1. Sr2AgTl (P21/m): WC (remark: doubtful: it relaxed to a cell whose proportions differ from the given one's by over 8%) density of states within about 0.2 eV of the Fermi energy 0.878 states/eV per atom
2. wurtzite boron arsenide, at 12 GPa: r2SCAN meta-GGA length of lattice vector a 3.286 Å, c-axis lattice parameter 5.448 Å, ρ_calc 5.589 g/cm3, mean nearest-neighbor separation 2.018 Å, d_min(B–first shell) 2.018 Å, maximum first-shell B–neighbour separation r_max 2.035 Å [lab value: BAs (F-43m) at ambient pressure: density 5.22 g/cm³]
3. SrYPt2 (Pmn21): r2SCAN meta-GGA density of states at the Fermi energy 0.37 per eV per atom
4. MgNiF5 (C2/c): r2SCAN+U Ni quadrupolar coupling constant C_Q (absolute value) 45.9 MHz, maximum nickel nuclear quadrupole resonance (NQR) frequency 23.2 MHz
5. NbPd (P4/nmm): DFT-LDA volume 15.8 Å³/atom
6. BiSbTe2S (R3m): HSE06 hybrid DFT (remark: without spin-orbit coupling) calculated VBM–CBM gap 0.64 eV
7. F-43m SiC(110) on F-43m BAs(110): r2SCAN+rVV10 work of separation (WoS) 2.41 J m-2, shortest interatomic distance across the interface 1.55 Å, interfacial dipole shift 0.0119 eV
8. SrSnTe2 (P4/mmm), holes: HSE06+SOC max. power factor/τ (T = 300 K) 15 ×10¹⁰ W/(m K² s), max. power factor/τ (T = 600 K) 44 ×10¹⁰ W/(m K² s), max. power factor/τ (T = 900 K) 86 ×10¹⁰ W/(m K² s)